Compound; Symmetry; Theory; Result
Co4GeSi3; R3, no. 146; r²SCAN; "volume of the unit cell (hexagonal axes) 261.3 Å³; number of formula units Z 3"
RhPt3; Pm-3m; GGA-PBEsol; volume of the unit cell (4 atoms) 58.58 Å³